## NdTiNbO6 (P2_12_12_1, no. 19)
DFT-r2SCAN results
density: 5.71 g/cm³
formation energy with respect to competing phases: 6 meV/atom

## LiF (Amm2)
DFT-r2SCAN results
density: 2.25 g/cm³
formation energy with respect to competing phases: 53 meV/atom
cohesive energy (E_coh): 4.35 eV/atom
lab value: LiF (Fm-3m): cohesive energy 4.35 eV per atom (single crystal); LiF (phase not stated): density 2.64 g/cm³ (single crystal, 4 K)

## La2NBr3 (Ibam, no. 72)
DFT-PBE results
density: 5.24 g/cm³
formation energy with respect to competing phases: 23 meV/atom
cohesive energy (E_coh): 4.91 eV/atom

## Fe2V2MoO11 (P3)
r2SCAN+U results
density: 2.68 g/cm³
formation energy with respect to competing phases: 34 meV/atom